melilite-type Ca2CoSi2O7 by r2SCAN+U -> modulus of rigidity (G) 34.2 GPa, modulus of elasticity in tension 91.7 GPa, Poisson's ratio σ 0.34, calculated density 3.33 g/cm³, hydrostatic bulk modulus 96.6 GPa, universal elastic anisotropy index 0.88
BeAl2Se4 (#82) by DFT-r2SCAN -> modulus of rigidity (G) 33.3 GPa, modulus of elasticity in tension 82.2 GPa, Poisson's ratio σ 0.23, calculated density 4.01 g/cm³, hydrostatic bulk modulus 51.3 GPa, universal elastic anisotropy index 0.73
La3MgN (#65) by r2SCAN+rVV10 -> modulus of rigidity (G) 28.9 GPa, modulus of elasticity in tension 72.9 GPa, Poisson's ratio σ 0.26, calculated density 5.48 g/cm³, hydrostatic bulk modulus 50.3 GPa, universal elastic anisotropy index 0.19
UNb3O10 (#70) by r2SCAN+U -> modulus of rigidity (G) 78.3 GPa, modulus of elasticity in tension 201 GPa, Poisson's ratio σ 0.28, calculated density 5.91 g/cm³, hydrostatic bulk modulus 155 GPa, universal elastic anisotropy index 1.4
MnSeO4·5H2O (#2) by r2SCAN+U+rVV10 -> modulus of rigidity (G) 15.1 GPa, modulus of elasticity in tension 39.6 GPa, Poisson's ratio σ 0.31, calculated density 2.49 g/cm³, hydrostatic bulk modulus 34.0 GPa, universal elastic anisotropy index 0.51
Zr3SnN2 (#194) by DFT-r2SCAN -> modulus of rigidity (G) 104 GPa, modulus of elasticity in tension 261 GPa, Poisson's ratio σ 0.26, calculated density 7.54 g/cm³, hydrostatic bulk modulus 178 GPa, universal elastic anisotropy index 0.03
Cs2Li2TiSe4 (#21) by r2SCAN+rVV10 -> modulus of rigidity (G) 13.0 GPa, modulus of elasticity in tension 32.1 GPa, Poisson's ratio σ 0.23, calculated density 3.99 g/cm³, hydrostatic bulk modulus 20.0 GPa, universal elastic anisotropy index 0.19
VSiF6 (#148) by r2SCAN+U -> modulus of rigidity (G) 35.8 GPa, modulus of elasticity in tension 79.4 GPa, Poisson's ratio σ 0.11, calculated density 3.48 g/cm³, hydrostatic bulk modulus 29.9 GPa, universal elastic anisotropy index 4.8
V2CrB6 (#191) by DFT-r2SCAN -> modulus of rigidity (G) 237 GPa, modulus of elasticity in tension 552 GPa, Poisson's ratio σ 0.16, calculated density 5.20 g/cm³, hydrostatic bulk modulus 268 GPa, universal elastic anisotropy index 0.17
ZrAgZn11 (#12) by DFT-r2SCAN -> modulus of rigidity (G) 60.6 GPa, modulus of elasticity in tension 153 GPa, Poisson's ratio σ 0.26, calculated density 7.85 g/cm³, hydrostatic bulk modulus 107 GPa, universal elastic anisotropy index 0.25
Ta4Al2C (#227) by DFT-r2SCAN -> modulus of rigidity (G) 115 GPa, modulus of elasticity in tension 293 GPa
La4Pt3Te (#194) by DFT-r2SCAN -> modulus of rigidity (G) 29.2 GPa, modulus of elasticity in tension 77.1 GPa, Poisson's ratio σ 0.32, calculated density 9.00 g/cm³, hydrostatic bulk modulus 70.7 GPa, universal elastic anisotropy index 0.07
LaCo6Ge4 (#187) by DFT-r2SCAN -> modulus of rigidity (G) 76.9 GPa, modulus of elasticity in tension 190 GPa, Poisson's ratio σ 0.24, calculated density 8.47 g/cm³, hydrostatic bulk modulus 118 GPa, universal elastic anisotropy index 0.22
NbVMnNi9 (#160) by DFT-r2SCAN -> modulus of rigidity (G) 93.8 GPa, modulus of elasticity in tension 246 GPa, Poisson's ratio σ 0.31, calculated density 8.84 g/cm³, hydrostatic bulk modulus 218 GPa, universal elastic anisotropy index 0.28
La4BiPTe2 (#10) by r2SCAN+rVV10 -> modulus of rigidity (G) 33.4 GPa, modulus of elasticity in tension 84.9 GPa, Poisson's ratio σ 0.27, calculated density 6.63 g/cm³, hydrostatic bulk modulus 61.4 GPa, universal elastic anisotropy index 1.9
FeAu2AlO4 (#12) by r2SCAN+U -> modulus of rigidity (G) 63 GPa, modulus of elasticity in tension 170 GPa
Fe2Cr3O12 (#148) by r2SCAN+U -> modulus of rigidity (G) 22 GPa, modulus of elasticity in tension 51 GPa
Mg2Rh5B4 (#69) by DFT-r2SCAN -> modulus of rigidity (G) 78.0 GPa, modulus of elasticity in tension 204 GPa, Poisson's ratio σ 0.31, calculated density 7.14 g/cm³, hydrostatic bulk modulus 176 GPa, universal elastic anisotropy index 0.56
NaBa2La4Ni2Zn16Si2 (#139) by r2SCAN+rVV10 -> modulus of rigidity (G) 21 GPa, modulus of elasticity in tension 54 GPa
C7H6ClNS (#2) by r2SCAN+rVV10 -> modulus of rigidity (G) 6.9 GPa, modulus of elasticity in tension 17.6 GPa, Poisson's ratio σ 0.28, calculated density 1.62 g/cm³, hydrostatic bulk modulus 12.2 GPa, universal elastic anisotropy index 2.6
C3H5BrCuN3S (#14) by r2SCAN+rVV10 -> modulus of rigidity (G) 6.2 GPa, modulus of elasticity in tension 16.6 GPa, Poisson's ratio σ 0.33, calculated density 2.51 g/cm³, hydrostatic bulk modulus 15.5 GPa, universal elastic anisotropy index 3.7
Ca2NiPt4Ga3 (#115) by DFT-r2SCAN -> modulus of rigidity (G) 35.0 GPa, modulus of elasticity in tension 96.0 GPa, Poisson's ratio σ 0.37, calculated density 10.4 g/cm³, hydrostatic bulk modulus 122 GPa
La2MoO5 (#87) by r2SCAN+U -> modulus of rigidity (G) 58.5 GPa, modulus of elasticity in tension 153 GPa, Poisson's ratio σ 0.31, calculated density 6.18 g/cm³, hydrostatic bulk modulus 136 GPa, universal elastic anisotropy index 0.35
Y5Mg4Al (P4/mmm) by DFT-r2SCAN -> modulus of rigidity (G) 29.8 GPa, modulus of elasticity in tension 74.0 GPa, Poisson's ratio σ 0.24, calculated density 3.53 g/cm³, hydrostatic bulk modulus 47.5 GPa, universal elastic anisotropy index 2.6
C6H6N4S4 (C2/c) by r2SCAN+rVV10 -> modulus of rigidity (G) 7.2 GPa, modulus of elasticity in tension 18.0 GPa, Poisson's ratio σ 0.25, calculated density 1.76 g/cm³, hydrostatic bulk modulus 12.0 GPa, universal elastic anisotropy index 5.7
LiBeN (#14) by DFT-r2SCAN -> modulus of rigidity (G) 70.6 GPa, modulus of elasticity in tension 171 GPa, Poisson's ratio σ 0.21, calculated density 1.97 g/cm³, hydrostatic bulk modulus 89.9 GPa, universal elastic anisotropy index 1.8
Mg2AlSbN4 (#31) by DFT-r2SCAN -> modulus of rigidity (G) 79 GPa, modulus of elasticity in tension 201 GPa
Zr3TaCo8 (#160) by DFT-r2SCAN -> modulus of rigidity (G) 78 GPa, modulus of elasticity in tension 204 GPa
Gd3Sn7 (#65) by DFT-r2SCAN -> modulus of rigidity (G) 34.8 GPa, modulus of elasticity in tension 87.8 GPa, Poisson's ratio σ 0.26, calculated density 8.20 g/cm³, hydrostatic bulk modulus 60.9 GPa, universal elastic anisotropy index 0.54
RuIr2O6 (#136) by DFT-r2SCAN -> modulus of rigidity (G) 109 GPa, modulus of elasticity in tension 290 GPa
BiZr4Te3 (#59) by r2SCAN+rVV10 -> modulus of rigidity (G) 36 GPa, modulus of elasticity in tension 87 GPa
Gd2MgPtO6 (P21/c) by DFT-r2SCAN -> modulus of rigidity (G) 76 GPa, modulus of elasticity in tension 200 GPa